Computed values

Formula & Space group & System & Functional & Remark & Zero phonon line (electron capture at charge +1) [eV] & Relaxation energy (electron capture at charge +1) [eV] & Emission peak if radiative (electron capture at charge +1) [eV] & Emission width at 300 K (electron capture at charge +1) [eV] \\
\hline
molybdenite (MoS2) & No. 194 & point defect Mo(S) & r²SCAN+rVV10 with HSE06 band edges & The perfect crystal gains by a distortion that a defect or a carrier set off in another calculation, so it is probably unstable at 0 K, and these numbers are for the undistorted form & 0.93 & 0.07 & 0.86 & 0.14 \\